Simulation summary

* Al2PAs (C2/m): DFT-r2SCAN minimum optical phonon frequency ω_min at the Γ point (imaginary modes negative) 70.29 1/cm, lattice thermal conductivity (κ_xx + κ_yy + κ_zz)/3 at room temperature 33.85 W/m-K, average lattice thermal conductivity of the isotopically pure crystal at room temperature 33.85 W/m-K
* intermetallic AuAg4 (I4/m): DFT (LDA) minimum optical phonon frequency ω_min at the Γ point (imaginary modes negative) 105.5 1/cm
* CaAlAsO (P63mc): DFT-PBEsol minimum optical phonon frequency ω_min at the Γ point (imaginary modes negative) 75.72 1/cm, ε_∞ (isotropic average) 6.675, lattice thermal conductivity (κ_xx + κ_yy + κ_zz)/3 at room temperature 7.675 W/m-K, in-plane (⊥ c) lattice thermal conductivity at room temperature 8.658 W/m-K, c-axis component of the lattice thermal conductivity tensor at room temperature 5.709 W/m-K, average lattice thermal conductivity of the isotopically pure crystal at room temperature 7.719 W/m-K
* cadmium zinc selenide CdZn3Se4 (Pm): DFT-r2SCAN minimum optical phonon frequency ω_min at the Γ point (imaginary modes negative) 39.99 1/cm, ε_∞ (isotropic average) 6.359, long-wavelength index of refraction (isotropic average) 2.522
* rubidium thallium niobium selenide RbTl2NbSe4 (I-42m), under 3 GPa: DFT-HSE06 minimum optical phonon frequency ω_min at the Γ point (imaginary modes negative) 25.80 1/cm
* AuIn3As2Te2 (P-4m2), +6.75% [110]/[001] shear strain: DFT-r2SCAN minimum optical phonon frequency ω_min at the Γ point (imaginary modes negative) 16.22 1/cm
* mercury zinc telluride HgZn4Te5 (R3m), +3% strain along the [1-100] axis, no transverse cell relaxation: MACE-MPA-0 (machine-learned potential) minimum optical phonon frequency ω_min at the Γ point (imaginary modes negative) 23.57 1/cm
* intermetallic HfCuPtPd (Pmmm): DFT-PBEsol minimum optical phonon frequency ω_min at the Γ point (imaginary modes negative) 105.1 1/cm, electron-phonon mass enhancement parameter λ 0.461, electronic mean free path ℓ at room temperature 4.101 nm
* lanthanum copper arsenide LaCuAs (P63/mmc), same cell size and shape as LaAgAs: HISS minimum optical phonon frequency ω_min at the Γ point (imaginary modes negative) 83.99 1/cm
* tantalum telluride TaTe4 (P4/mcc), +2.25% [110]/[001] shear strain: DFT-r2SCAN minimum optical phonon frequency ω_min at the Γ point (imaginary modes negative) 47.60 1/cm
* CdZnSeTe (P3m1), biaxial ε_∥ = -3%, (0001) plane: PET-MAD-S 1.6 (machine-learned potential) minimum optical phonon frequency ω_min at the Γ point (imaginary modes negative) 24.41 1/cm
* TiSSe (P63mc): rVV10 minimum optical phonon frequency ω_min at the Γ point (imaginary modes negative) 24.06 1/cm
* Ga2AlBAs4 (R3m): DFT-PBEsol minimum optical phonon frequency ω_min at the Γ point (imaginary modes negative) 51.71 1/cm
* brownmillerite Sr2In2O5, biaxial ε_∥ = -2.4%, (100) plane: DFT-PBEsol minimum optical phonon frequency ω_min at the Γ point (imaginary modes negative) 31.05 1/cm
* intermetallic CoPd2Ni5 (Cmmm): EAM (force field) minimum optical phonon frequency ω_min at the Γ point (imaginary modes negative) 82.71 1/cm
* Na3InI2Cl4 (P-1), +3% biaxial (001) strain at constant perpendicular cell length: PET-OMAD-S+D3(BJ) (machine-learned potential) minimum optical phonon frequency ω_min at the Γ point (imaginary modes negative) 29.93 1/cm
* rubidium silver gallium fluoride RbAgGaF6 (C2): DFT-HSE06 minimum optical phonon frequency ω_min at the Γ point (imaginary modes negative) 34.00 1/cm
* Al3As2Sb (Cmc21): PET-OMAD-S (machine-learned potential) minimum optical phonon frequency ω_min at the Γ point (imaginary modes negative) 44.74 1/cm, lattice thermal conductivity (κ_xx + κ_yy + κ_zz)/3 at room temperature 24.16 W/m-K, average lattice thermal conductivity of the isotopically pure crystal at room temperature 24.39 W/m-K
* intermetallic Ru2IrCuAl2 (F222): PET-OMAD-S (machine-learned potential) minimum optical phonon frequency ω_min at the Γ point (imaginary modes negative) 53.43 1/cm
* HfZrS3Se (Pm), -2% uniaxial deformation along [001]: rVV10 minimum optical phonon frequency ω_min at the Γ point (imaginary modes negative) 61.41 1/cm
* SrMgZn2 (R-3m): MACE-MPA-0 (machine-learned potential) minimum optical phonon frequency ω_min at the Γ point (imaginary modes negative) 83.59 1/cm
* LiBa4CuC2O10 (I-42m), -0.75% uniaxial strain along [100]: PET-OMAD-S+D3(BJ) (machine-learned potential) minimum optical phonon frequency ω_min at the Γ point (imaginary modes negative) 68.46 1/cm
* Hf2SSe2Te (P3m1): rVV10 minimum optical phonon frequency ω_min at the Γ point (imaginary modes negative) 17.43 1/cm
* Ru5TiSi4 (P4/mmm): DFT-PBEsol minimum optical phonon frequency ω_min at the Γ point (imaginary modes negative) 64.08 1/cm, basal-plane ρ_e-ph at room temperature 8.524 μΩ-cm, phonon-limited resistivity along the c axis at room temperature 23.20 μΩ-cm, electron-phonon mass enhancement parameter λ 0.208, electronic mean free path ℓ at room temperature 20.53 nm
* La2NiC2 (I4/mmm): HSE12 minimum optical phonon frequency ω_min at the Γ point (imaginary modes negative) 80.49 1/cm
* AsSeO (I4/mmm): MACE-MPA-0 (machine-learned potential) minimum optical phonon frequency ω_min at the Γ point (imaginary modes negative) -212.3 1/cm
* Pb4GeSe3Te2 (R3m), same cell size and shape as Pb4SnSe3Te2: PET-OMat-S (machine-learned potential) minimum optical phonon frequency ω_min at the Γ point (imaginary modes negative) -68.73 1/cm
* Ag2HfSO6 (R3): SevenNet-l3i5 (machine-learned potential) minimum optical phonon frequency ω_min at the Γ point (imaginary modes negative) 13.37 1/cm
* AsGaO2S (P4mm): SevenNet-l3i5+D3(BJ) (machine-learned potential) minimum optical phonon frequency ω_min at the Γ point (imaginary modes negative) -134.3 1/cm
* InGa5B2Sb8 (R3m), -3% strain along the [11-20] axis, no transverse cell relaxation: DFT-PBEsol minimum optical phonon frequency ω_min at the Γ point (imaginary modes negative) 21.74 1/cm
* AgAlSiSe4 (I-4): HSE12 minimum optical phonon frequency ω_min at the Γ point (imaginary modes negative) 51.48 1/cm
* intermetallic NiCu2Al3 (Cmmm): DFT-PBEsol minimum optical phonon frequency ω_min at the Γ point (imaginary modes negative) 61.73 1/cm, electron-phonon mass enhancement parameter λ 0.270, electronic mean free path ℓ at room temperature 22.06 nm